First-principles data

cesium strontium arsenide (CsSrAs) (Pnma) / r2SCAN+rVV10 / n-type DOS effective mass 0.55 m_e / conduction band effective density of states N_c at 300 K 1e+19 cm^-3 / ΔE to next CB 0.13 eV / hole mass 3.6 m_e / hole density-of-states effective mass 8.4 m_e / VB effective density of states at 300 K 6.1e+20 cm^-3